Within r²SCAN, Hg2Os2O7 pyrochlore is found to have a net magnetic moment of 0.00 μB per atom. Ti2FePd9 (P4/mmm) was studied in HSE06, where its net magnetic moment equals 0.39 μB per atom. FeCo2PtNi4 (Pmmm) was studied in PBEsol, where its net magnetic moment equals 1.12 μB per atom. NaPd6Sn4 (P-6m2) was studied in r²SCAN, where its net magnetic moment equals 0.00 μB per atom. Within r2SCAN+rVV10, Pb2O3 (P2_1/c) is found to have a net magnetic moment of 0.00 μB per atom. NiRhPd2 (Cm) was studied in r²SCAN, where its net magnetic moment equals 0.67 μB per atom. Within r²SCAN, Zr2Mn3Ni (R-3m) is found to have a net magnetic moment of 1.23 μB per atom. Li4GdBiO6 (C2) was studied in r²SCAN, where its net magnetic moment equals 0.58 μB per atom. Bi2Re3O12 (P4/mmm) was studied in r²SCAN, where its net magnetic moment equals 0.00 μB per atom. Within r2SCAN+rVV10, AgCuSe2 (P21/c) is found to have a net magnetic moment of 0.00 μB per atom. Within LAK, TmPt3 (Pm-3m) (remark: 4f moments left out) is found to have a net magnetic moment of 0.00 μB per atom. Co3SnN (Fd-3m) was studied in r²SCAN, where its net magnetic moment equals 0.00 μB per atom.